Simulation summary

Task: estimate the HSE06 result for Ga1 In1 Na2 Se4 (space group I-4) (remark: doubtful: it includes the strain energy of another functional's geometry).
Answer: energy of mixing ΔE_mix (reference states: NaGaSe2 and NaInSe2, both in space group I-42d) 1.591 meV per atom